DFT results

r²SCAN run on Sc-Ni-Cu-Sn compound ScNiCuSn (F-43m) finished: volume = 15.5 Å³ per atom
r2SCAN+rVV10 run on VS2I2 (P-1) finished: volume = 27.6 Å³ per atom
r2SCAN + SOC run on Y3CuO6 (yttrium copper oxide) (P-1), holes (remark: The undoped crystal's own electrons and holes change the coefficient by 10 μV/K or more up to 10¹⁸ per cm³ at 900 K, and the second set's often at heavier doping and lower temperature too. Those values hang on the gap, and on giving electrons and holes the same relaxation time. r2SCAN usually makes a gap too narrow. HSE06 gives these bands a gap of 2.26 eV) finished: Seebeck coefficient at 900 K (doping 1e+18 per cm³) = 437 μV/K, Seebeck coefficient at 900 K (doping 1e+19 per cm³) = 589 μV/K, Seebeck coefficient at 900 K (doping 1e+20 per cm³) = 400 μV/K, Seebeck coefficient at 900 K (doping 1e+21 per cm³) = 205 μV/K
r2SCAN+rVV10 run on MnGeON (P4/nmm) finished: colour CIELAB (L*) = 63, colour CIELAB (a*) = -4, colour CIELAB (b*) = -2, colour CIELAB (C*) = 5
r²SCAN run on LiZn2InS4 (lithium zinc indium sulfide) (I-42m) finished: field gradient Vzz (S) = -7.86 ×10²¹ V/m², field gradient's asymmetry (S) = 0.60, quadrupole coupling size (S) = 13.2 MHz, highest NQR line (S) = 6.98 MHz
Boltzmann equation in PET-MAD, on a structure that the potential relaxed and DFT didn't run on K6CdTl6In6 (R-3m), temperature: 300 finished: mean width of the phonons, as a share of their frequency, at 300 K by the Boltzmann equation in a learned potential = 9.94 %
r2SCAN+rVV10 run on BaSn2O4H2 (P2_1/m) finished: bulk modulus = 33 GPa
r2SCAN + SOC run on YAsTe (Pnma) (remark: The undoped crystal's own electrons and holes change the coefficient by 10 μV/K or more up to 10²¹ per cm³ at 300 K, up to 10²¹ at 600 K and up to 10²¹ at 900 K, and the second set's often at heavier doping and lower temperature too. Those values, of which some even have their sign reversed, hang on the overlap, and on giving electrons and holes the same relaxation time. r2SCAN can close a real gap. HSE06 gives these bands no gap) finished: undoped conductivity over relaxation time (b, 300 K) = 120 ×10¹⁸ per Ω m s, undoped conductivity over relaxation time (b, 600 K) = 140 ×10¹⁸ per Ω m s, undoped conductivity over relaxation time (b, 900 K) = 160 ×10¹⁸ per Ω m s
r²SCAN run on Ba-Sr-Ca compound Ba2Sr2Ca3 (P-1) finished: electrons per atom (filled shells, Ba 5p) = 6.0, band centre from the Fermi level (filled shells, Ba 5p) = -14.48 eV
r2SCAN + SOC run on ZrGe2O6 (C2/c), conduction electrons finished: Seebeck coefficient at 300 K (doping 1e+18 per cm³) = -511 μV/K, Seebeck coefficient at 300 K (doping 1e+19 per cm³) = -317 μV/K, Seebeck coefficient at 300 K (doping 1e+20 per cm³) = -152 μV/K, Seebeck coefficient at 300 K (doping 1e+21 per cm³) = -43 μV/K
r²SCAN run on Hf6Ga2As (P-62m) finished: shear modulus = 77.1 GPa, Young's modulus = 194 GPa, Poisson ratio = 0.26, density = 12.1 g/cm³, hydrostatic bulk modulus = 135 GPa, universal anisotropy index = 0.39
r2SCAN+U+rVV10 run on C2H10Cr2N2O7 (C2/c) finished: distance to the next valence band = 0.00 eV
r²SCAN run on Zr2N2S (P6_3/mmc) finished: electron Frohlich coupling = 0.683, electron polaron binding = 47 meV, electron polaron mass = 0.49 m_e, hole Frohlich coupling = 0.708, hole polaron binding = 49 meV, hole polaron mass = 0.56 m_e
r²SCAN run on Ca2ScNi7P3 (I-4m2) finished: width of hyperbolic range = 0.04 eV, mean interband ε2 from 800 to 2500 nm = 38
r2SCAN+rVV10 run on AlGaAs2 (001) [zincblende (100)]/InGaN2 (100) [wurtzite (11-20)] interface finished: shortest distance across = 1.90 Å
r²SCAN run on Nb4CN (C2/m) finished: electrons per atom (filled shells, Nb 4d) = 3.9, band centre from the Fermi level (filled shells, Nb 4d) = -2.81 eV, electrons per atom (filled shells, C 2p) = 3.2, band centre from the Fermi level (filled shells, C 2p) = -4.74 eV, electrons per atom (filled shells, N 2p) = 4.0, band centre from the Fermi level (filled shells, N 2p) = -6.26 eV